DFT results

Calculations on Nb4Al (Fmmm) with r²SCAN yield a R(450 nm) of 55 %, a R(550 nm) of 61 %, a R(633 nm) of 61 % and a R(650 nm) of 61 %.

With r²SCAN, we obtain for AuY4O7 (C2/m, #12) a R(450 nm) of 16 %, a R(550 nm) of 12 %, a R(633 nm) of 10 % and a R(650 nm) of 10 %.

Calculations on RhLa3Ca (Pm-3m, #221) with r²SCAN yield a R(450 nm) of 50 %, a R(550 nm) of 52 %, a R(633 nm) of 55 % and a R(650 nm) of 56 %.

With r²SCAN, we obtain for AgPtMgBa (R3m, #160) a R(450 nm) of 41 %, a R(550 nm) of 53 %, a R(633 nm) of 56 % and a R(650 nm) of 56 %.

With r²SCAN, we obtain for AuTiSc2O (P4/mmm, #123) a R(450 nm) of 51 %, a R(550 nm) of 55 %, a R(633 nm) of 51 % and a R(650 nm) of 51 %.

With r²SCAN, we obtain for Sr2Cu4AuSb3 (P-4m2) a R(450 nm) of 44 %, a R(550 nm) of 41 %, a R(633 nm) of 49 % and a R(650 nm) of 49 %.

Calculations on La6As3PS2 (C2/m, #12) with r2SCAN+rVV10 yield a R(450 nm) of 29 %, a R(550 nm) of 29 %, a R(633 nm) of 27 % and a R(650 nm) of 26 %.

Calculations on Ga2Pt2LaCa (P-3m1, #164) with r²SCAN yield a R(450 nm) of 37 %, a R(550 nm) of 48 %, a R(633 nm) of 55 % and a R(650 nm) of 57 %.